First-principles data

* tetragonal ordered Ca4Sb0.5As2.5 (space group I-4): DFT-HSE06 calculated band gap 0.00 eV